| Formula | Space group | Functional | max. thickness-shear k² [%] | Maximum effective transverse piezoelectric coefficient e<sub>31</sub>,f [C/m²] | (e<sub>31</sub>,f²/ε)_max [GPa] |
|---|---|---|---|---|---|
| LAMOX (La<sub>2</sub>Mo<sub>2</sub>O<sub>9</sub>) | P1 | DFT-r2SCAN | 6.4 | 1.06 | 5.6 |
| CoIn<sub>2</sub>GeO<sub>6</sub> | R3 | r²SCAN+U and HSE06 | 3.0 | 0.41 | 1.5 |
| Nd3CuGeS7 | P63 | DFT-r2SCAN | 8.6 | 0.95 | 5.7 |
| SLAO (SrLaAlO<sub>4</sub>) | I4mm | DFT-r2SCAN | 4.2 | 0.90 | 4.6 |
| Ba<sub>5</sub>Re<sub>3</sub>O<sub>15</sub>Br | P6<sub>3</sub>cm | DFT-r2SCAN | 2.4 | 0.27 | 0.77 |
| Zn4OS3 | P-43m | DFT-r2SCAN | 1.7 | 0.27 | 0.87 |
| Cu<sub>6</sub>NbVSe<sub>8</sub> | P-42m | DFT-r2SCAN | 1.1 | 0.15 | 0.33 |
| MgGa<sub>2</sub>GeN<sub>4</sub> | I-42m | DFT-r2SCAN | 2.1 | 0.58 | 3.9 |